First-principles data

Calculations on Li1 S2 Y1 (P3m1) with r2SCAN yield a unit-cell volume of 89.36 Å³, a number of formula units Z of 1 and a volume per atom of 22.34 Å³.